{"formula": "Au2AgGa", "sg": "P21/c", "xc": "DFT (r2SCAN)", "states at the Fermi level per eV per atom of its element (Au 5d)": 0.082, "states at the Fermi level per eV per atom of its element (Ag 4d)": 0.052, "states at the Fermi level per eV per atom of its element (Ga 4s)": 0.14, "states at the Fermi level per eV per atom of its element (Ga 4p)": 0.34}
{"formula": "TeSe5", "sg": "C2", "case": "N at the Se position (NSe), 4c site (0.11, 0.61, 0.34)", "xc": "hybrid DFT (HSE06)", "transition level above valence band (0/-1) [eV]": 0.58, "transition level below conduction band (0/-1) [eV]": 0.80}
{"formula": "Co2RuGa", "sg": "Fm-3m", "case": "(211) face", "xc": "DFT (r2SCAN)", "work function [eV]": 4.4}
{"formula": "Ta4Pd5Pt", "sg": "Cmmm", "xc": "hybrid DFT (HSE06)", "remark": "without LO-TO splitting", "highest zone-center phonon [cm-1]": 205}
{"formula": "ordered In0.75Al0.25Sb", "sg": "I-42m", "case": "mobile holes (h⁺)", "xc": "r2SCAN with spin–orbit coupling", "remark": "The undoped crystal's own electrons and holes change the coefficient by 10 μV/K or more up to 10¹⁸ per cm³ at 600 K and up to 10¹⁹ at 900 K, and the second set's often at heavier doping and lower temperature too. Those values, of which some even have their sign reversed, hang on the gap, and on giving electrons and holes the same relaxation time. r2SCAN usually makes a gap too narrow. HSE06 gives these bands a gap of 0.64 eV", "Seebeck coefficient at 300 K (doping 1e+18 per cm³) [μV/K]": 406, "Seebeck coefficient at 300 K (doping 1e+19 per cm³) [μV/K]": 220, "Seebeck coefficient at 300 K (doping 1e+20 per cm³) [μV/K]": 77, "Seebeck coefficient at 300 K (doping 1e+21 per cm³) [μV/K]": 25}
{"formula": "La2Zn5Al3", "sg": "P-4m2", "xc": "DFT (r2SCAN)", "shear modulus [GPa]": 44.0, "Young's modulus [GPa]": 111, "Poisson ratio": 0.26, "density [g/cm³]": 5.72, "hydrostatic bulk modulus [GPa]": 76.0, "universal anisotropy index": 0.40}
{"formula": "NaMnAlF6", "sg": "P-31c", "xc": "hybrid DFT (HSE06)", "calculated least direct gap [eV]": 6.47}
{"formula": "ordered Sn0.1Si0.9", "sg": "Imm2", "xc": "AM05", "remark": "doubtful: it includes the strain energy of another functional's geometry", "formation energy [eV/atom]": 0.0}
{"formula": "Sc4Ti2C3S3", "sg": "C2/c", "xc": "DFT (r2SCAN)", "resistivity times mean free path along worst axis [×10⁻¹⁶ Ω m²]": 432}
{"formula": "NiCu4Sn", "sg": "Pmmn", "xc": "DFT (r2SCAN)", "states at the Fermi level [per eV per atom]": 0.43}
{"formula": "Ag5Al", "sg": "P4/mmm", "case": "external pressure of 3 GPa", "xc": "hybrid DFT (HSE06)", "lowest optical phonon at the zone centre (negative if imaginary) [cm⁻¹]": 61.05}
{"formula": "Y2Ag2Ga3", "sg": "Cmcm", "xc": "DFT (r2SCAN)", "absorption of a small sphere in water (400 to 700 nm) [μm²/μm³]": 19, "absorption of a small sphere in water (700 to 1350 nm) [μm²/μm³]": 7.1}